Cu3 Ni1 Ti12 in #139, uniaxial [110] strain of +2% | AM05 | calculated band-gap energy 0.00 eV
O6 Re1 Sr2 Tm1 in #225 | r2SCAN (remark: 4f levels left out) | calculated band-gap energy 0.00 eV
H8 Mg2 Mn1 Y1 in #164 | r2SCAN | calculated band-gap energy 1.25 eV
Ba4 Hf1 Lu4 O12 in #147 | r2SCAN | calculated band-gap energy 4.39 eV